With r2SCAN+rVV10, we obtain for Ag4TeS5 (space group I4/m) a unit cell volume (20 atoms) of 381.8 Å³. With r2SCAN+rVV10, we obtain for PbP2F12 (space group P-4m2) a unit cell volume (Z = 1) of 209.8 Å³. Calculations on GeSi7 (space group I-42m) with GFN1-xTB (tight binding) yield a unit cell volume of 356.6 Å³, a number of formula units Z of 2 and a volume per atom of 22.29 Å³. Calculations on GaTa2Si (space group R3m) with TM yield a unit cell volume (hexagonal axes) of 205.4 Å³, a number of formula units Z of 3 and a volume per atom of 17.11 Å³. With r2SCAN meta-GGA, we obtain for LaLiCs2F6 (space group Fm-3m) a unit cell volume of 723.2 Å³ and a number of atoms in the cell of 40. With r2SCAN+rVV10, we obtain for Li2ZrO3 (space group C2/m) a unit cell volume of 244.3 Å³ and a number of atoms in the cell of 24. With PET-OMAD-S (machine-learned potential), we obtain for CdZnSeTe (space group P3m1) a unit cell volume of 112.2 Å³, a number of formula units Z of 1 and a volume per atom of 28.06 Å³. With r2SCAN meta-GGA, we obtain for Au12MnMg3 (space group P4/mmm) a unit cell volume (Z = 1) of 275.8 Å³ and a volume per atom of 17.24 Å³. With BEEF-vdW, we obtain for ordered Hf1.75Zr0.25Al (space group Cm) a unit cell volume of 492.7 Å³ and a number of atoms in the cell of 24. With r2SCAN+rVV10, we obtain for NbHTeS (space group R3m) a unit cell volume (hexagonal axes) of 212.4 Å³ and a number of formula units Z of 3. Calculations on CrTa4NbC6 (space group P2/m) with HSE06 hybrid DFT yield a unit cell volume of 129.7 Å³ and a number of atoms in the cell of 12. Calculations on MnS2 (space group Fd-3m) with r2SCAN meta-GGA yield a unit cell volume (48 atoms) of 890.9 Å³. Calculations on NiSiO3 (space group C2/c) with r2SCAN+U yield a unit cell volume of 429.2 Å³, a number of formula units Z of 8 and a volume per atom of 10.73 Å³. Calculations on cubic LaAlO3 (space group Pm-3m) with DFT (PBE) yield a unit cell volume of 55.40 Å³ and a number of formula units Z of 1. Calculations on Cs3F2I (space group P-3m1) with WC yield a unit cell volume of 203.6 Å³, a number of formula units Z of 1 and a volume per atom of 33.93 Å³. Calculations on TiSi2AsPS2 (space group Pnma) with r2SCAN meta-GGA yield a unit cell volume of 612.4 Å³ and a number of atoms in the cell of 28. Calculations on ordered PbSn2Se2.5Te0.5 (space group P3m1) with r2SCAN meta-GGA yield a unit cell volume (12 atoms) of 348.8 Å³ and a volume per atom of 29.07 Å³. With r2SCAN meta-GGA, we obtain for A15 PbV3 (space group Pm-3n) a unit cell volume of 124.7 Å³ and a number of formula units Z of 2. With DFT (PBEsol), we obtain for SnCdSe2 (space group R-3m) a unit cell volume (hexagonal axes, 12 atoms) of 292.8 Å³. Calculations on AlGa2InO6 (space group R3) with DFT (PBE) yield a unit cell volume (hexagonal axes) of 312.0 Å³, a number of formula units Z of 3 and a volume per atom of 10.40 Å³. With r2SCAN meta-GGA, we obtain for Ga2NbTa (space group Pmc2_1) a unit cell volume of 131.0 Å³ and a number of formula units Z of 2. With DFT (PBEsol), we obtain for Bi2ScAlO6 (space group P4/mmm) a unit cell volume (Z = 1) of 118.0 Å³ and a volume per atom of 11.80 Å³. With r2SCAN+D3(BJ)+SOC, we obtain for C2H6Se6 (space group P2_1/c) a unit cell volume (28 atoms) of 521.1 Å³. With HSEsol, we obtain for NiBaSi2 (space group P2_1/m) a unit cell volume (8 atoms) of 156.6 Å³ and a volume per atom of 19.58 Å³. With r2SCAN+rVV10, we obtain for Nb3As4 (space group I-43d) a unit cell volume (Z = 4) of 484.1 Å³ and a volume per atom of 17.29 Å³. With r2SCAN meta-GGA, we obtain for alpha-MgH2 (space group P4_2/mnm) a unit cell volume (Z = 2) of 60.24 Å³. Calculations on ordered Ta0.5Nb0.5As0.5P0.5 (space group Imm2) with MACE-MPA-0 (machine-learned potential) yield a unit cell volume (8 atoms) of 132.2 Å³. With HSEsol, we obtain for K7Ba8Nb8(SH)S31 (space group P1) a unit cell volume (Z = 1) of 1595 Å³. Calculations on Al9IrMo2 (space group P312) with r2SCAN meta-GGA yield a unit cell volume (Z = 1) of 179.0 Å³. With r2SCAN meta-GGA, we obtain for Ag2SrLi2 (space group P4/mmm) a unit cell volume of 116.6 Å³, a number of atoms in the cell of 5 and a volume per atom of 23.32 Å³. With DFT (PBEsol), we obtain for GeCu2O4 (space group C2/c) (remark: doubtful: it relaxed to a cell whose proportions differ from the given one's by over 8%) a unit cell volume (Z = 4) of 305.1 Å³. With SCAN, we obtain for Ru3V (space group Pm-3m) a unit cell volume of 52.51 Å³ and a number of formula units Z of 1.